With GGA-PBEsol, we obtain for NbNaRb₂O₄ [I-42m] a volume of the conventional unit cell (Z = 2) of 331.9 Å³.

Calculations on YPt2Ge2 [P4/nmm] with GGA-PBEsol yield a cell volume of 181.3 Å³ and a number of atoms in the cell of 10.

Calculations on ferroelectric TaLiO₃ with vdW-DF-cx yield a cell volume (hexagonal axes) of 319.2 Å³ and a number of formula units Z of 6.

With PET-MAD-S 1.6 (machine-learned potential), we obtain for Pb₅Sn₃S₂Se₄Te₂ [I4/mmm] a unit cell volume (Z = 2) of 947.2 Å³ and a volume per atom of 29.60 Å³.

With r2SCAN meta-GGA, we obtain for ZrRuIr2 [P4/mmm] a cell volume V (Z = 1) of 61.79 Å³ and a volume per atom of 15.45 Å³.

With MACE-MPA-0 (machine-learned potential), we obtain for Al₃ZnBa [I-4m2] a conventional cell volume of 234.1 Å³, a number of atoms in the cell of 10 and a volume per atom of 23.41 Å³.

Calculations on TaHfFeO₆ [P4₂nm] with r²SCAN+U yield a volume of the unit cell (Z = 2) of 209.3 Å³ and a volume per atom of 11.63 Å³.

With r2SCAN meta-GGA, we obtain for Zn₂MgY [P6₃/mmc] a cell volume V of 160.5 Å³ and a number of formula units Z of 2.

Calculations on TiAuAl [F-43m] with PET-OMAD-S (machine-learned potential) yield a cell volume of 220.9 Å³ and a number of formula units Z of 4.

Calculations on TaTlK₂Se₄ [I-42m] with r²SCAN+D3(BJ)-ATM yield a unit cell volume (Z = 2) of 500.4 Å³.

With r2SCAN meta-GGA, we obtain for zircon-type ScVO4 [I41/amd] a unit cell volume of 283.4 Å³ and a number of atoms in the cell of 24.

Calculations on ZrC [Immm] with SevenNet-0 (machine-learned potential) yield a cell volume (Z = 2) of 52.67 Å³.

With GGA-PBEsol, we obtain for TiHfSr₂O₆ [Fm-3m] a unit cell volume of 509.7 Å³, a number of formula units Z of 4 and a volume per atom of 12.74 Å³.

Calculations on Na6Mn5S8 [C2] with r2SCAN meta-GGA yield a unit cell volume (38 atoms) of 876.3 Å³.

With r2SCAN meta-GGA, we obtain for ordered Sc₂Se₀.₅S₂.₅ [Cm] a volume of the unit cell (20 atoms) of 438.6 Å³.

With PET-MAD-S 1.6 (machine-learned potential), we obtain for Nb₃TiCN₃ [R3m] a cell volume (hexagonal axes) of 256.4 Å³, a number of formula units Z of 3 and a volume per atom of 10.68 Å³.

Calculations on Au₂SrP [I-4m2] with BEEF-vdW yield a volume of the unit cell of 193.7 Å³ and a number of formula units Z of 2.

Calculations on rock-salt MgSe with AFQMC yield a volume of the unit cell of 161.8 Å³, a number of formula units Z of 4 and a volume per atom of 20.22 Å³.

With GGA-PBEsol, we obtain for Cr₄N₃ [I4/mmm] (remark: doubtful) a cell volume (14 atoms) of 124.5 Å³.

Calculations on In₂ScAg₃Te₆ [C2] with r²SCAN0 yield a unit cell volume of 809.8 Å³ and a number of formula units Z of 2.

Calculations on P₂O₂Se [I4/mmm] with r2SCAN meta-GGA yield a volume of the conventional unit cell of 126.6 Å³, a number of formula units Z of 2 and a volume per atom of 12.66 Å³.

Calculations on Hf6MoSi [Pm-3] with DFT-LDA yield a unit cell volume of 148.6 Å³ and a number of formula units Z of 1.

With PBE+U, we obtain for NiMnCsF₆ [Imma] a cell volume V of 580.3 Å³, a number of formula units Z of 4 and a volume per atom of 16.12 Å³.

Calculations on NaTePO5 [P-1] with GGA-PBEsol yield a unit-cell volume of 213.7 Å³ and a number of formula units Z of 2.